Calculated properties

Within GGA-PBEsol, gamma-Nb$_4$N$_3$ is found to have a conventional cell volume (Z = 2) of 163.0 Å³.
tetragonal ScNaK$_2$F$_6$ (I4/m) was studied in r²SCAN, where its conventional cell volume equals 298.6 Å³ and its number of formula units Z equals 2.
tetragonal Hg$_3$Mg$_2$S$_5$ (I-4m2) was studied in WC, where its conventional cell volume equals 478.9 Å³, its number of formula units Z equals 2 and its volume per atom equals 23.95 Å³.
Within HSE06+D3(BJ), trigonal Mo$_3$HfS$_6$Te$_2$ (P3m1) is found to have a conventional cell volume of 228.7 Å³, a number of atoms in the cell of 12 and a volume per atom of 19.06 Å³.
Within rVV10, GeBi3SbS7 (P3m1) is found to have a conventional cell volume (12 atoms) of 306.2 Å³ and a volume per atom of 25.52 Å³.
trigonal HgMgCa$_2$S$_4$ (P-3m1) was studied in r²SCAN, where its conventional cell volume equals 191.2 Å³ and its number of formula units Z equals 1.
RbNbSe2 (P63/mmc) was studied in r2SCAN+rVV10, where its conventional cell volume (8 atoms) equals 189.8 Å³ and its volume per atom equals 23.73 Å³.
Within MACE-MPA-0 (machine-learned potential), hexagonal PtCaO$_3$ (P6$_3$22) is found to have a conventional cell volume (Z = 2) of 139.9 Å³.
Within PBE+U, orthorhombic Co$_2$CsF$_7$ (Cmmm) is found to have a conventional cell volume (Z = 2) of 345.2 Å³.
Within r2SCAN+rVV10, InGa4P4As (R3m) is found to have a conventional cell volume (hexagonal axes) of 648.2 Å³ and a number of formula units Z of 3.
Within vdW-DF-cx, forsterite (magnesium orthosilicate) (Pnma) is found to have a conventional cell volume of 293.7 Å³ and a number of atoms in the cell of 28.
trigonal GaHf$_4$C$_3$ (P3m1) was studied in r²SCAN, where its conventional cell volume (Z = 1) equals 115.4 Å³ and its volume per atom equals 14.43 Å³.
KNaIn2Br4 (P2/m) was studied in r2SCAN+rVV10, where its conventional cell volume equals 263.6 Å³, its number of formula units Z equals 1 and its volume per atom equals 32.95 Å³.
Within r²SCAN, tetragonal HgMgSiS$_4$ (I-4) is found to have a conventional cell volume of 338.8 Å³ and a number of atoms in the cell of 14.
orthorhombic Re$_4$Y$_2$SiGeC$_2$ (Amm2) was studied in GGA-PBEsol, where its conventional cell volume equals 311.7 Å³ and its number of atoms in the cell equals 20.
trigonal Al$_3$AsSb$_2$ (P3m1) was studied in GGA-PBE (remark: doubtful), where its conventional cell volume equals 167.8 Å³, its number of formula units Z equals 1 and its volume per atom equals 27.97 Å³.
trigonal AuPdSb$_2$ (P-3m1) was studied in AM05, where its conventional cell volume (4 atoms) equals 86.44 Å³.
Within PET-OMAD-S (machine-learned potential), tetragonal W$_2$Ge$_3$ (I4/mmm) is found to have a conventional cell volume of 149.7 Å³ and a number of formula units Z of 2.
HfZrVSe6 (P3m1) was studied in GGA-PBEsol, where its conventional cell volume (9 atoms) equals 199.6 Å³ and its volume per atom equals 22.17 Å³.
L12 Rh$_3$Ti was studied in BEEF-vdW, where its conventional cell volume (Z = 1) equals 57.65 Å³.
orthorhombic TiSO$_5$ (Pnma) was studied in GGA-PBEsol, where its conventional cell volume equals 384.6 Å³, its number of atoms in the cell equals 28 and its volume per atom equals 13.74 Å³.
Within r2SCAN+U, trigonal MnBPO$_6$H$_2$ (P3$_2$21) is found to have a conventional cell volume of 640.2 Å³, a number of formula units Z of 6 and a volume per atom of 9.700 Å³.
Within r²SCAN, orthorhombic ZrCuNaSe$_3$ (Cmcm) is found to have a conventional cell volume of 529.2 Å³ and a number of atoms in the cell of 24.
cubic titanium disulfide (Fd-3m) was studied in PET-MAD-S 1.6 (machine-learned potential), where its conventional cell volume (Z = 16) equals 941.0 Å³.